{"compound": "SiPF", "space_group": "#160", "method": "r2SCAN+rVV10", "energy above hull [meV/atom]": 81, "cohesive energy [eV/atom]": 4.52, "density [g/cm³]": 2.27}